Simulation summary

Crystal & Space group & System & Theory & Remark & Result \\
\hline
Sr$_3$SiO$_5$ & I4/mcm & - & DFT (r2SCAN) & - & shear modulus 56.8 GPa; Young's modulus 142 GPa \\
Sc6WO12 & R-3 & on the lattice of Ti6WO12 & MACE-MPA-0 (machine-learned potential) & - & lowest optical phonon at the zone centre (negative if imaginary) 150.5 cm⁻¹ \\
kalsilite (AlKSiO$_4$) & P6$_3$ & p-type transport & r2SCAN+SOC & - & Seebeck coefficient at 900 K (doping 1e+18 per cm³) 832 μV/K; Seebeck coefficient at 900 K (doping 1e+19 per cm³) 633 μV/K; Seebeck coefficient at 900 K (doping 1e+20 per cm³) 435 μV/K; Seebeck coefficient at 900 K (doping 1e+21 per cm³) 236 μV/K \\
amorphous Al78Ge17Si5 oxide & - & - & r2SCAN+rVV10 & a learned potential made the glass & density 3.475 g/cm³; Young's modulus 142.381 GPa; mean coordination of the cations 4.628; mean bond length 1.806 Å; formation energy -2.909 eV/atom \\
VPa$_2$F$_{11}$ & C2/c & - & DFT (r2SCAN) & - & cohesive energy 5.78 eV/atom; density 5.43 g/cm³ \\
r-BS & R-3m & - & r2SCAN+rVV10 & - & rms displacement at 298 K (B, c) 0.088 Å; rms displacement at 298 K (B, perpendicular to c) 0.069 Å; rms displacement at 298 K (S, c) 0.086 Å; rms displacement at 298 K (S, perpendicular to c) 0.062 Å \\
Ni$_3$MgY$_2$Ge$_4$ & P$\bar{4}$m2 & - & DFT (r2SCAN) & - & mean Bader basin volume (Y) 15.5 Å³; mean Bader basin volume (Mg) 5.7 Å³; mean Bader basin volume (Ni) 15.8 Å³; mean Bader basin volume (Ge) 21.0 Å³ \\
Pt$_4$Ni$_5$ & I4/mmm & - & DFT (r2SCAN) & - & states at Fermi level with spin-orbit coupling 1.09 per eV per atom; cohesive energy with spin-orbit coupling 4.88 eV/atom \\
Ni$_3$MgO$_4$ & Pm$\bar{3}$m & temperature: 300, grain: 20 & r2SCAN+U & without scattering by spins & lattice thermal conductivity in its best direction at 300 K by the Boltzmann equation in r2SCAN+U 45.97 W/(m K); mean lattice thermal conductivity with one isotope of each element at 300 K by the Boltzmann equation in r2SCAN+U 47.41 W/(m K); lattice thermal conductivity along a at 300 K by the Boltzmann equation in r2SCAN+U 45.97 W/(m K); lattice thermal conductivity along b at 300 K by the Boltzmann equation in r2SCAN+U 45.97 W/(m K); lattice thermal conductivity along c at 300 K by the Boltzmann equation in r2SCAN+U 45.97 W/(m K) \\
C10H12N4O2SZn & P-1 & - & r2SCAN+rVV10 & - & electrons per atom (filled shells, Zn 3d) 10; band centre from the valence band top (filled shells, Zn 3d) -5.10 eV; electrons per atom (filled shells, C 2p) 2.6; band centre from the valence band top (filled shells, C 2p) -5.52 eV; electrons per atom (filled shells, O 2p) 4.8; band centre from the valence band top (filled shells, O 2p) -4.19 eV \\
Ta$_2$TiO$_6$ & P4$_2$/mnm & - & r2SCAN+U & - & energy above hull 18 meV/atom; density 7.92 g/cm³; formation energy with spin-orbit coupling -3.135 eV/atom \\
Ag$_3$SrF$_6$ & Cmmm & - & DFT (r2SCAN) & - & gap slope with pressure -24.0 meV/GPa; calculated gap slope with log volume 1.42 eV; calculated least direct gap slope with log volume 1.15 eV; log moment slope with log volume 0.96; hydrostatic bulk modulus 59.0 GPa \\
Eu2PdAuIn4 & Amm2 & - & DFT (r2SCAN) & - & calculated band gap 0.00 eV \\
GaPSe$_4$ & P2$_1$/c & - & r2SCAN+rVV10 & - & elastic constant (C44) 15.8 GPa; elastic constant (C55) 22.3 GPa; elastic constant (C66) 14.9 GPa; elastic constant (C15) -4.4 GPa; elastic constant (C25) -1.6 GPa; elastic constant (C35) -10.1 GPa \\
Pd$_8$SbTe$_2$ & C2/m & - & DFT (r2SCAN) & - & mean Bader charge (Pd) -0.15 e; mean Bader charge (Sb) 0.64 e; mean Bader charge (Te) 0.27 e \\
Hf$_2$Sc$_2$O$_7$ & Fd$\bar{3}$m & - & DFT (r2SCAN) & - & density 7.074 g/cm³; mean distance to the nearest neighbour 2.085 Å; lattice constant a 10.16 Å; mean distance from the Hf site to its 6 nearest neighbours 2.042 Å \\
ZnTe(110)/rhombohedral GeTe(11$\bar{2}$0) junction & - & - & r2SCAN+rVV10 & - & work of separation 0.67 J/m²; shortest distance across 2.68 Å; interface dipole -0.01 eV \\
SnInHf$_4$B$_2$ & P$\bar{6}$m2 & - & DFT (r2SCAN) & - & plasma frequency 4.14 eV; rms Fermi velocity 5.59 ×10⁵ m/s; resistivity times mean free path 17.1 ×10⁻¹⁶ Ω m²; lowest plasma frequency 1.53 eV; highest plasma frequency 4.95 eV; resistivity times mean free path along best axis 12.2 ×10⁻¹⁶ Ω m² \\
YTaO$_4$(001)/Sr$_3$V$_2$O$_8$(01$\bar{1}$2) junction & - & - & r2SCAN+rVV10 & - & work of separation 1.14 J/m²; shortest distance across 2.22 Å; interface dipole 1.11 eV \\
Ga$_3$MgAs$_3$Te & R3m & neutral Te monovacancy (VTe), under tellurium-rich conditions & r2SCAN+rVV10 & - & defect formation energy 2.91 eV \\
Ba(110) on VC(110) (rock salt structure) & - & - & r2SCAN+rVV10 & - & spacing 2.23 Å \\
Mn2Ge & P-62m & - & MACE-MPA-0 (machine-learned potential) & doubtful: it relaxed to a cell whose proportions differ from the given one's by over 8% & bulk modulus 99 GPa \\
DyCe$_2$K$_3$Se$_6$ & C2/m & - & r2SCAN+rVV10 & - & mean Bader charge (K) 0.80 e; mean Bader charge (Ce) 1.81 e; mean Bader charge (Dy) 1.90 e; mean Bader charge (Se) -1.32 e \\
TiRb$_3$Se$_3$ & C2/m & - & hybrid DFT (HSE06) & - & calculated least direct gap 1.98 eV \\
Pd$_5$SbP & P4/mmm & - & DFT (r2SCAN) & - & bulk modulus 163 GPa \\
LiCoO2(10-14) (R-3m) on Cu2ZnSnS4(100) (I-4) & - & - & r2SCAN+rVV10 with HSE06 band edges & - & valence offset (film less substrate) -0.987 eV; conduction offset (film less substrate) 1.94 eV \\
AlAgSiO$_4$ & I$\bar{4}$ & - & DFT (r2SCAN) & - & electronic permittivity 2.83; ionic permittivity 3.29; refractive index 1.68; birefringence 0.004; reflectance below the gap 0.065; electronic polarisability 8.59 Å³ per formula unit \\
ordered Ga$_{0.25}$Al$_{0.75}$Sb & P$\bar{4}$3m & Sb antisite on the Ga site (SbGa) & r2SCAN+rVV10 with HSE06 band edges & further charges may be stable & transition level above valence band (+2/+1) 0.38 eV; transition level below conduction band (+2/+1) 0.74 eV; transition level above valence band (+1/0) 0.77 eV; transition level below conduction band (+1/0) 0.36 eV \\
RbSrScF6 & Imma & - & DFT (r2SCAN) & - & mean Bader basin volume (Rb) 28.3 Å³; mean Bader basin volume (Sr) 17.0 Å³; mean Bader basin volume (Sc) 8.1 Å³; mean Bader basin volume (F) 17.1 Å³ \\
InTaTiC & P$\bar{3}$m1 & - & DFT (r2SCAN) & - & field gradient Vzz (Ti) 3.12 ×10²¹ V/m²; field gradient's asymmetry (Ti) 0.00; quadrupole coupling size (Ti) 18.6 MHz; highest NQR line (Ti) 3.99 MHz; field gradient Vzz (Ta) 9.39 ×10²¹ V/m²; field gradient's asymmetry (Ta) 0.00 \\
NpCr$_2$Rb$_3$Se$_6$ & C2/m & - & hybrid DFT (HSE06) & - & calculated band gap 1.31 eV \\
NbC(100)/Ba$_2$ZnBi$_2$(010) junction & - & - & r2SCAN+rVV10 & - & shortest distance across 3.12 Å; interface dipole 0.87 eV \\